DFT results

PdSe2S4Cl2 (P-1, No. 2)
functional: r2SCAN+rVV10
field gradient Vzz (Se): -41.1 ×10²¹ V/m²
field gradient's asymmetry (Se): 0.26
field gradient Vzz (Cl): 18.8 ×10²¹ V/m²
field gradient's asymmetry (Cl): 0.13
quadrupole coupling size (Cl): 37.1 MHz
highest NQR line (Cl): 18.6 MHz

SnCoFe2 (F-43m, No. 216), Pb substitutional on Sn, 1 in 8
functional: BEEF-vdW
remark: doubtful: it includes the strain energy of another functional's geometry
substitution energy: 1.47 eV

niahite (NH4MnPO4·H2O)
functional: HSE06 hybrid DFT
sizes of the largest moments within atomic spheres (Mn): 4.23 μB

Bi4Mg5Sr (P-3m1, No. 164), p-type carriers
functional: r2SCAN+SOC
remark: The undoped crystal's own electrons and holes change the coefficient by 10 μV/K or more up to 10¹⁹ per cm³ at 300 K, up to 10²⁰ at 600 K and up to 10²⁰ at 900 K, and the second set's often at heavier doping and lower temperature too. Those values, of which some even have their sign reversed, hang on the gap, and on giving electrons and holes the same relaxation time. r2SCAN usually makes a gap too narrow. HSE06 gives these bands no gap
highest power factor over relaxation time (300 K): 3.4 ×10¹⁰ W/(m K² s)
highest power factor over relaxation time (600 K): 9.3 ×10¹⁰ W/(m K² s)
highest power factor over relaxation time (900 K): 14 ×10¹⁰ W/(m K² s)

Ru2Si (Pnma, No. 62)
functional: r2SCAN meta-GGA
field gradient Vzz (Si): 2.77 ×10²¹ V/m²
field gradient's asymmetry (Si): 0.17

Ca(SCN)2·2H2O (Pnma, No. 62), p-type carriers
functional: r2SCAN+SOC
Seebeck coefficient at 900 K (doping 1e+18 per cm³): 799 μV/K
Seebeck coefficient at 900 K (doping 1e+19 per cm³): 600 μV/K
Seebeck coefficient at 900 K (doping 1e+20 per cm³): 402 μV/K
Seebeck coefficient at 900 K (doping 1e+21 per cm³): 203 μV/K

ThKRbCl6 (P-31c, No. 163)
functional: r2SCAN+rVV10 shifted to the HSE06 gap
refractive index at 589 nm (across c): 1.61
refractive index at 589 nm (along c): 1.59

rhodium vanadate (Cmcm, No. 63)
functional: r2SCAN meta-GGA
strongest infrared line: 657 cm-1
strongest infrared line's intensity: 2279 km/mol
total infrared intensity: 5245 km/mol
highest polar longitudinal frequency: 951 cm-1

Ca5Rh2Sn (I4/mcm)
functional: r2SCAN meta-GGA
interband ε2 (0.5 eV): 20
interband ε2 (0.75 eV): 19
interband ε2 (1 eV): 29
interband ε2 (1.25 eV): 27
interband ε2 (1.5 eV): 20
interband ε2 (2 eV): 16

TeSe3O (P1, No. 1)
functional: HSE06+SOC
undoped Seebeck coefficient (900 K): 344 μV/K

C9H14CdN3NaO10 (P-1, No. 2)
functional: r2SCAN+SOC
valence spin splitting: 0.00 meV
valence spin splitting coefficient α: 0.00 eV Å
conduction spin splitting: 0.00 meV
conduction spin splitting coefficient α: 0.00 eV Å

Ba5Sr5Ca2 (C2/m)
functional: r2SCAN meta-GGA
cohesive energy: 1.94 eV/atom
density: 2.90 g/cm³

tetragonal bismuth titanate
functional: r2SCAN meta-GGA
energy above hull: 58 meV/atom
cohesive energy: 5.25 eV/atom
density: 8.18 g/cm³
formation energy with spin-orbit coupling: -2.127 eV/atom
lab value: density = 7.96 g/cm³ (tetragonal)

Pt4ZrSe8Te2 (P3m1, No. 156)
functional: PET-OMat-S (machine-learned potential)
remark: doubtful: it includes the strain energy of another functional's geometry
energy of formation: -0.52 eV/atom

SnGe7Te8 (R3m, No. 160), p-type carriers
functional: HSE06+SOC
Seebeck coefficient at 900 K (doping 1e+18 per cm³): 153 μV/K
Seebeck coefficient at 900 K (doping 1e+19 per cm³): 374 μV/K
Seebeck coefficient at 900 K (doping 1e+20 per cm³): 229 μV/K
Seebeck coefficient at 900 K (doping 1e+21 per cm³): 68 μV/K

CuPt (C2, No. 5), on the lattice of NiCu
functional: DFT (PBEsol)
density of states within about 0.2 eV of the Fermi level: 0.551 states/eV per atom

Y2Ni3Zn (P63/mmc)
functional: r2SCAN meta-GGA
bulk modulus: 112 GPa

L12 Pd3Ti, -3.6% uniaxial strain along [111], other dimensions held
functional: DFT-LDA
calculated band gap: 0.00 eV

Al2Ir2Ni2MnTi (P-4m2, No. 115)
functional: r2SCAN meta-GGA
field gradient's asymmetry (Ni): 0.38
quadrupole coupling size (Ni): 12.0 MHz
highest NQR line (Ni): 6.15 MHz

MgHfRhPd (F-43m)
functional: r2SCAN meta-GGA
volume: 16.4 Å³/atom

Zn2Sn2Sb3As (C2), (001) surface, ending in half a plane of Sb over Zn
functional: r2SCAN+rVV10
calculated gap at face: 0.14 eV

Ag2CdSnSe4 (Pc), (10-1) surface
functional: r2SCAN+rVV10
surface energy: 0.42 J/m2

tellurium trioxide (P6322, No. 182)
functional: r2SCAN meta-GGA
static permittivity: 13.2

ZnRh2Ba3 (P21/c, No. 14)
functional: r2SCAN meta-GGA
mean Bader basin volume (Ba): 31.6 Å³
mean Bader basin volume (Rh): 32.4 Å³
mean Bader basin volume (Zn): 28.2 Å³